Computed values

We ran r²SCAN on B24AuSi7 in P1 (middle pair) and found that its shortest distance between the two Au atoms is 3.753 Å.